Task: estimate the PBEsol result for tetragonal Li9Cu5Si5 in I-4.
Answer: volume 12.3 Å³/atom

Task: estimate the PBE result for monoclinic LiVO3 (lithium metavanadate) in C2/c.
Answer: volume 12.3 Å³/atom

Task: estimate the r2SCAN result for orthorhombic FeBeB in Cmcm.
Answer: volume 8.0 Å³/atom

Task: estimate the r2SCAN+D3(BJ)-ATM result for triclinic ScInSiGeO7 in P1 (under biaxial strain of -1.2% in the (001) plane).
Answer: mean electron mass 0.45 m_e